{"formula": "Ba₂CaAl₂P₄", "sg": "C2/m", "case": "vacancy on the aluminum sublattice", "xc": "r2SCAN+rVV10 with HSE06 band edges", "zero-phonon line for electron capture in charge state +1 [eV]": 0.63, "dFC (electron capture, initial charge state +1) [eV]": 1.37}
{"formula": "Co₃Ir₅", "sg": "C2/c", "xc": "r2SCAN", "density ρ [g/cc]": 17.97, "atomization energy per atom [eV atom⁻¹]": 6.18, "DOS at the Fermi level [per eV per atom]": 0.89}
{"formula": "titanite-type CaSi2O5", "sg": "C2/c", "case": "(10-1) surface, ending in half a plane of SiO2 over O", "xc": "r2SCAN", "outward relaxation of surface Si atoms relative to the slab center [Å]": -0.39}
{"formula": "Hf2PdCu3Al2", "sg": "P-4m2", "xc": "r2SCAN", "ε′(633 nm)": -1.8, "imaginary part of the dielectric function at 633 nm": 16}